Simulation summary

Formula & Method & Energy relative to the starting structure [eV] \\
\hline
Si: silicon with 2 B and 1 N added, and 2 Si removed, in charge state −1, structure 1de0ff & PBEsol & -0.48 \\